TaFe4As2 (P42/mnm) was studied in DFT-r2SCAN, where its highest magnetic moment on any atom equals 2.46 μB, its saturation magnetic polarisation Js equals 1.16 T, its unsigned degree of spin polarisation at EF equals 28 % and its min(E_non-FM) − EFM equals 42 meV per magnetic atom.
Ti2Co4CdSn (R-3m) was studied in DFT-r2SCAN, where its highest magnetic moment on any atom equals 1.42 μB, its saturation magnetic polarisation Js equals 0.00 T, its unsigned degree of spin polarisation at EF equals 0.0 % and its min(E_non-FM) − EFM equals -54 meV per magnetic atom.
Within DFT-r2SCAN, MoMn2FeB4 (Pm) is found to have a highest magnetic moment on any atom of 2.62 μB, a saturation magnetic polarisation Js of 1.18 T, an unsigned degree of spin polarisation at EF of 16 % and a min(E_non-FM) − EFM of 51.7 meV per magnetic atom.
Within DFT-r2SCAN, CsMnSeS (Immm) is found to have a highest magnetic moment on any atom of 3.46 μB and a saturation magnetic polarisation Js of 0.00 T.
CoMnO3(OH) (Pm) was studied in r2SCAN+rVV10, where its highest magnetic moment on any atom equals 2.42 μB, its saturation magnetic polarisation Js equals 0.00 T and its min(E_non-FM) − EFM equals -34 meV per magnetic atom.
URu3Si2 (P6/mmm) was studied in DFT-PBE, where its highest magnetic moment on any atom equals 1.81 μB, its saturation magnetic polarisation Js equals 0.18 T, its unsigned degree of spin polarisation at EF equals 61 % and its min(E_non-FM) − EFM equals 20 meV per magnetic atom.
VGa4 (Im-3m) was studied in DFT-PBEsol (remark: the magnetic order is undecided), where its highest magnetic moment on any atom equals 0.26 μB, its saturation magnetic polarisation Js equals 0.00 T, its unsigned degree of spin polarisation at EF equals 0.0 % and its min(E_non-FM) − EFM equals -3 meV per magnetic atom.
Within r2SCAN+U, RbCoFe3O7 (P3) is found to have a highest magnetic moment on any atom of 3.89 μB, a saturation magnetic polarisation Js of 0.00 T and a min(E_non-FM) − EFM of -324 meV per magnetic atom.
Within DFT-r2SCAN, UB6 (Pm-3m) is found to have a highest magnetic moment on any atom of 2.50 μB, a saturation magnetic polarisation Js of 0.00 T, an unsigned degree of spin polarisation at EF of 0.0 % and a min(E_non-FM) − EFM of -61 meV per magnetic atom.
Within r2SCAN+U, Cs3Ni2AsO2(AsO4)2 (P1) (remark: the magnetic order is undecided) is found to have a highest magnetic moment on any atom of 1.72 μB and a saturation magnetic polarisation Js of 0.00 T.
Within DFT-PBEsol, U3Fe3Sb4 (I-43d) (remark: the magnetic order is undecided) is found to have a highest magnetic moment on any atom of 0.91 μB, a saturation magnetic polarisation Js of 0.01 T, an unsigned degree of spin polarisation at EF of 53 % and a min(E_non-FM) − EFM of -3 meV per magnetic atom.
MnPtF8 (Imm2) was studied in DFT-PBE, where its highest magnetic moment on any atom equals 2.24 μB, its saturation magnetic polarisation Js equals 0.00 T and its min(E_non-FM) − EFM equals -2 meV per magnetic atom.